Q: What does r²SCAN give for NiPdTe2 (P-1)?
A: The ρλ product along the least favorable axis is 31.0 ×10⁻¹⁶ Ω m².

Q: What does r²SCAN give for SrRhZn3 (P4/nmm)?
A: The ρλ product along the least favorable axis is 16.9 ×10⁻¹⁶ Ω m².

Q: What does r²SCAN give for Ca2Pt4InGe3 (P-4m2, no. 115)?
A: The ρλ product along the least favorable axis is 37.7 ×10⁻¹⁶ Ω m².

Q: What does r²SCAN give for Y2CoRh (P4/mmm)?
A: The ρλ product along the least favorable axis is 83.6 ×10⁻¹⁶ Ω m².

Q: What does r²SCAN give for Mg5AuIn4 (P4/mmm, no. 123)?
A: The ρλ product along the least favorable axis is 11.6 ×10⁻¹⁶ Ω m².

Q: What does r²SCAN give for SrPtAl (Pnma, no. 62)?
A: The ρλ product along the least favorable axis is 27.0 ×10⁻¹⁶ Ω m².

Q: What does r2SCAN+rVV10 give for Au2SiTe4 (I-42m)?
A: The ρλ product along the least favorable axis is 34.7 ×10⁻¹⁶ Ω m².

Q: What does r²SCAN give for MgAg2Au (I-4m2, no. 119)?
A: The ρλ product along the least favorable axis is 9.61 ×10⁻¹⁶ Ω m².

Q: What does r2SCAN+rVV10 give for BaAuAs2 (Cmcm)?
A: The ρλ product along the least favorable axis is 90.2 ×10⁻¹⁶ Ω m².

Q: What does r²SCAN give for Y3Rh2IrSn3 (P-62m, no. 189)?
A: The ρλ product along the least favorable axis is 19.6 ×10⁻¹⁶ Ω m².

Task: estimate the r²SCAN result for Fe6Si5 (C2/m).
Answer: ρλ product along the least favorable axis 28.3 ×10⁻¹⁶ Ω m² and degree of transport spin polarisation 69 %

Q: What does r²SCAN give for YAgGa2Al (I-4m2, no. 119)?
A: The ρλ product along the least favorable axis is 32.2 ×10⁻¹⁶ Ω m².

Task: estimate the r²SCAN result for Y3Pt2Si3 (Cmcm, no. 63).
Answer: ρλ product along the least favorable axis 57.2 ×10⁻¹⁶ Ω m²

Task: estimate the r²SCAN result for Ca2Pt4Zn3Al (P-4m2, no. 115).
Answer: ρλ product along the least favorable axis 21.4 ×10⁻¹⁶ Ω m²

Task: estimate the r²SCAN result for CeNiAsO (P4/nmm, no. 129).
Answer: ρλ product along the least favorable axis 76.7 ×10⁻¹⁶ Ω m²

Q: What does r²SCAN give for Ca3Ag2Au (Cmmm)?
A: The ρλ product along the least favorable axis is 10.4 ×10⁻¹⁶ Ω m².

Task: estimate the r²SCAN result for MgIrB4 (Pbam, no. 55).
Answer: ρλ product along the least favorable axis 49.8 ×10⁻¹⁶ Ω m²

Task: estimate the r²SCAN result for U2Co3BeSi4 (P-4m2).
Answer: ρλ product along the least favorable axis 82.6 ×10⁻¹⁶ Ω m²

Q: What does r²SCAN give for Ag5Au2Bi (Immm, no. 71)?
A: The ρλ product along the least favorable axis is 13.3 ×10⁻¹⁶ Ω m².

Q: What does r2SCAN+rVV10 give for CoPt3Bi8 (P2/m, no. 10)?
A: The ρλ product along the least favorable axis is 32.9 ×10⁻¹⁶ Ω m².

Task: estimate the r²SCAN result for Ca2Ir3Ga (R-3m, no. 166).
Answer: ρλ product along the least favorable axis 17.6 ×10⁻¹⁶ Ω m²

Task: estimate the r²SCAN result for SrIn (Cmcm, no. 63).
Answer: ρλ product along the least favorable axis 102 ×10⁻¹⁶ Ω m²

Task: estimate the r²SCAN result for Y2GaAs (Cmcm, no. 63).
Answer: ρλ product along the least favorable axis 143 ×10⁻¹⁶ Ω m²

Task: estimate the r²SCAN result for FeRuRh2Ir4 (P4/mmm, no. 123).
Answer: ρλ product along the least favorable axis 10.1 ×10⁻¹⁶ Ω m²